Formula	Symmetry	Method	Result
Ni7BeGe4	Pm, No. 6	DFT (r2SCAN)	volume of the unit cell (Z = 1) 137.4 Å³
ScAgSe2	R3m, No. 160	PET-OMAD-S (machine-learned potential)	volume of the unit cell (hexagonal axes, 12 atoms) 274.3 Å³